| Compound | Symmetry | System | Functional | Remark | Result |
|---|---|---|---|---|---|
| RbNa2BO3 | Pmmn | point defect Pr_Na | r²SCAN with HSE06 band edges | further charges may be stable | number of unpaired non-4f electrons (q = +2) 0.00; number of unpaired non-4f electrons (q = +1) 1 |
| orthorhombic Al4SnO7 | Pmn2_1, No. 31 | Nd dopant on a Sn site | r²SCAN with HSE06 band edges | further charges may be stable | number of unpaired non-4f electrons (q = +1) 0.00; number of unpaired non-4f electrons (q = 0) 1 |
| orthorhombic MgPdPt2O6 | Cmmm, No. 65 | Er dopant on a Pd site | r²SCAN with HSE06 band edges | further charges may be stable | number of unpaired non-4f electrons (q = +1) 0.00; number of unpaired non-4f electrons (q = 0) 1 |
| 4H-SiC | - | Er on C's site, site 2a at 0 0 0.19 | r²SCAN with HSE06 band edges | further charges may be stable | number of unpaired non-4f electrons (q = +3) 0.00; number of unpaired non-4f electrons (q = +2) 1; number of unpaired non-4f electrons (q = +1) 0.00; number of unpaired non-4f electrons (q = -1) 0.00 |
| Hf7ZrO16 | P1 | point defect Er_Zr | r²SCAN with HSE06 band edges | - | number of unpaired non-4f electrons (q = +1) 0.00; number of unpaired non-4f electrons (q = 0) 1; number of unpaired non-4f electrons (q = -1) 0.00 |
| Sr4AlNbO8 | P2_1/c | point defect Pr_Sr, Wyckoff position 4e at (0.21, 0.22, 0.55) | r²SCAN with HSE06 band edges | further charges may be stable | number of unpaired non-4f electrons (q = +1) 0.00; number of unpaired non-4f electrons (q = 0) 1 |
| CsSm(CO3)2 | C2/c | point defect Tm_Sm | r²SCAN with HSE06 band edges | - | number of unpaired non-4f electrons (q = +1) 1; number of unpaired non-4f electrons (q = 0) 0.00 |
| ErPO4 | I41/amd | Er vacancy | r²SCAN with HSE06 band edges | - | number of unpaired non-4f electrons (q = -2) 1; number of unpaired non-4f electrons (q = -3) 0.00 |
| SrGeTeO6 | P312 | point defect Pr_Sr | r²SCAN with HSE06 band edges | further charges may be stable | number of unpaired non-4f electrons (q = +1) 0.00; number of unpaired non-4f electrons (q = 0) 1 |
| K3ErSi3O8(OH)2 | Pnma | point defect Mg_Er | r²SCAN with HSE06 band edges | further charges may be stable | number of unpaired non-4f electrons (q = 0) 1; number of unpaired non-4f electrons (q = -1) 0.00 |